calcite-type manganous carbonate; PET-OMat-S (machine-learned potential); unit cell volume (hexagonal axes, 30 atoms): 323.1 Å³
trigonal Mo$_4$Ga$_2$O$_9$ (P$\bar{3}$c1, No. 165); r2SCAN+U; cell volume (30 atoms): 336.6 Å³